DFT results

With G0W0 from r2SCAN, we obtain for CsAlF₄ [P4/mbm, no. 127] a minimum over k of E_c(k) − E_v(k) in r2SCAN-based G0W0 of 12.34 eV and an E_g,dir − E_g (G0W0 on r2SCAN) of 0.21 eV.
With DFT-r2SCAN, we obtain for NiPt2Zn3 [P4/mmm] (remark: metallic, and in good metals electrons carry most of the heat) a Pugh's ratio B/G of 2.70, a longitudinal wave velocity of 4.57 km s⁻¹, a shear wave velocity of 2.28 km s⁻¹, an average sound velocity of 2.55 km s⁻¹, a Debye temperature of 321 K and a theoretical minimum κ_L of 0.90 W m⁻¹ K⁻¹.